* C10H16Ag2Br4N4 [P21/c, no. 14]: r²SCAN+rVV10 C46 1.0 GPa
* MnVTe4 (manganese vanadium telluride) [P2/m, no. 10]: r²SCAN+rVV10 C11 39.7 GPa, C12 23.8 GPa, C13 23.8 GPa, C22 77.6 GPa, C23 25.3 GPa, C33 80.6 GPa
* Y2VIr4Si3 (yttrium vanadium iridium silicide) [P-4m2, no. 115]: r²SCAN C11 275 GPa, C12 151 GPa, C13 146 GPa, C33 264 GPa, C44 68.3 GPa, C66 101 GPa
* B33 HfPt [Cmcm, no. 63]: r²SCAN C44 93.9 GPa, C55 107 GPa, C66 25.2 GPa
* NaSn2As2 (sodium tin arsenide) [R-3m, no. 166]: r²SCAN+rVV10 C11 82.9 GPa, C12 50.0 GPa, C13 17.1 GPa, C33 56.8 GPa, C44 8.0 GPa, C14 11.8 GPa
* LaCoIr [C2/m]: r²SCAN C11 201 GPa, C12 131 GPa, C13 88.3 GPa, C22 207 GPa, C23 88.7 GPa, C33 163 GPa
* SnWO4 (tin tungsten oxide) [P21/c, no. 14]: r²SCAN C44 29.7 GPa, C55 18.3 GPa, C66 35.7 GPa, C15 6.5 GPa, C25 8.1 GPa, C35 -0.7 GPa
* ScCoSi2 (scandium cobalt silicide) [Pnma, no. 62]: r²SCAN C44 115 GPa, C55 84.4 GPa, C66 92.0 GPa
* CuTa4S8 (copper tantalum sulfide) [F-43m, no. 216]: r²SCAN C11 134 GPa, C12 76.7 GPa, C44 51.1 GPa
* Sr2CuAu [P21/m]: r²SCAN C44 19.1 GPa, C55 17.7 GPa, C66 21.7 GPa, C15 5.5 GPa, C25 0.0 GPa, C35 -3.5 GPa
* BaCu2SiSe3S [P1]: r²SCAN+rVV10 C44 11.1 GPa, C55 17.4 GPa, C66 22.5 GPa, C14 4.5 GPa, C15 -1.7 GPa, C16 0.9 GPa
* C10H16O2 [Cc, no. 9]: r²SCAN+rVV10 C11 30.0 GPa, C12 7.3 GPa, C13 8.9 GPa, C22 25.4 GPa, C23 11.3 GPa, C33 19.7 GPa
* Hf2GeSb3 [P-4m2]: r²SCAN C11 163 GPa, C12 80.2 GPa, C13 51.3 GPa, C33 206 GPa, C44 31.8 GPa, C66 93.8 GPa
* Sr2ZnAsP [Cmc21, no. 36]: r²SCAN+rVV10 C11 113 GPa, C12 32.8 GPa, C13 31.2 GPa, C22 75.9 GPa, C23 36.9 GPa, C33 73.7 GPa
* IrPdCuGa [F-43m]: r²SCAN C11 264 GPa, C12 190 GPa, C44 109 GPa
* YCuS2 [Pnma]: r²SCAN C11 112 GPa, C12 46.4 GPa, C13 63.3 GPa, C22 135 GPa, C23 48.4 GPa, C33 135 GPa
* K2(HF)4(HF2)F [P21/c, no. 14]: r²SCAN C11 33.7 GPa, C12 14.1 GPa, C13 16.2 GPa, C22 29.4 GPa, C23 12.8 GPa, C33 36.0 GPa
* intermetallic CoNi5 [C2/m, no. 12]: r²SCAN C11 330 GPa, C12 168 GPa, C13 160 GPa, C22 409 GPa, C23 88.6 GPa, C33 413 GPa
* Sc4RhCu3 [Pmmm]: r²SCAN C11 146 GPa, C12 85.2 GPa, C13 87.0 GPa, C22 165 GPa, C23 68.3 GPa, C33 167 GPa
* Fe4Ge (iron germanide) [P-1, no. 2]: r²SCAN C24 -27.4 GPa, C25 -26.2 GPa, C26 -26.6 GPa, C34 25.4 GPa, C35 -16.0 GPa, C36 17.3 GPa
* SrLa2Si2 (strontium lanthanum silicide) [P4/mbm, no. 127]: r²SCAN C11 89.9 GPa, C12 44.4 GPa, C13 27.6 GPa, C33 100 GPa, C44 38.2 GPa, C66 40.8 GPa
* ScMo2O7F [P2/c, no. 13]: r²SCAN C46 -0.6 GPa
* intermetallic Dy5NiPb3 [P63/mcm, no. 193]: r²SCAN C11 129 GPa, C12 48.9 GPa, C13 38.0 GPa, C33 86.7 GPa, C44 34.9 GPa
* intermetallic YIrAl11 [C2/m, no. 12]: r²SCAN C46 -12.4 GPa